First-principles data

According to r²SCAN+rVV10 shifted to the HSE06 gap, CsGaCl3 [P-1] has a RI at 589 nm (vibration direction 19° from a) of 1.74, a 589 nm refractive index along an indicatrix axis inclined at 25° to b of 1.76 and a refractive index at 589 nm at 50° to the c axis of 1.77.
According to r2SCAN meta-GGA, Rh2Ge [Pnma] has a ρ × λ (worst axis) of 16.2 ×10⁻¹⁶ Ω m².
According to r²SCAN+rVV10, C13H18O2 [P-1] has an elastic tensor component C44 of 8.0 GPa, an elastic tensor component C55 of 6.3 GPa, an elastic tensor component C66 of 10.3 GPa, an elastic tensor component C14 of 2.8 GPa, an elastic tensor component C15 of 1.0 GPa and an elastic tensor component C16 of 3.7 GPa.
At the HISS level, Rb2LiBi [Cmcm] shows a theoretical VBM–CBM gap of 1.00 eV.
At the r²SCAN+rVV10 level, a (1-11)-oriented surface of Cs10MoAs14O3SI2 [P1] shows a surface energy γ of 0.19 J/m2.
At the r2SCAN meta-GGA level, LiLu2OsO6 [P21/c] shows a size of the spin moment per osmium atom with spin-orbit interaction included of 1.30 Bohr magnetons.
At the HSE06, on the structure from r²SCAN+U, of the electrons alone, at long wavelengths level, NpWO6 [R-3] shows a refractive index anisotropy (Δn) of 0.056 and an index of refraction (n) of 2.478.
At the BEEF-vdW level, IrRhCo2Al4 [P4/mmm] shows a density of states within about 0.4 eV of the Fermi energy of 0.352 states/eV per atom, a spin polarization P close to the Fermi level of 14.34 %, a maximum local spin moment of 0.462 Bohr magnetons and an alloy formation enthalpy from the P4/mmm parent compounds RhCoAl2 and IrCoAl2 of 2.404 meV atom⁻¹.
At the r2SCAN meta-GGA level, a (100)-oriented surface of MgBeO2 [Pna21] (terminated by MgO over Be) shows a Mg surface-atom displacement along the outward normal, referenced to the slab center of -0.04 Å and an O surface-atom displacement along the outward normal, referenced to the slab center of -0.08 Å.
At the DFT (PBEsol) level, Ni2PtGa3 [Cmmm] shows a V/N of 15.0 Å^3/atom.
According to r²SCAN+U, PbCrReO6 [P312] has a Weiss constant θ of -6.0 K.
At the r2SCAN meta-GGA level, Rb2SrCd2S4 [C2/m] shows a minimum optical phonon frequency ω_min at the Γ point (imaginary modes negative) of 46.47 cm⁻¹, a mean high-frequency relative permittivity of 4.063 and a polarization-averaged long-wavelength refractive index of 2.016.
At the r2SCAN meta-GGA level, a random alloy of BP0.108As0.892 [F-43m] shows an E_f of -0.14 eV/atom.
At the r²SCAN+U level, Li3MnSb4O12 [P1] shows a ρ × λ (worst axis) of 75.2 ×10⁻¹⁶ Ω m².
At the r2SCAN meta-GGA level, CaHf15O31 [P1] shows an effective mass of electrons of 5.20 m_e.
According to HSE06 hybrid DFT, an O-on-S substitution in 1T-tin disulfide has a transition level ε(2+/0) measured from the VBM of 0.18 eV and a transition level ε(2+/0) measured down from the CBM of 2.22 eV.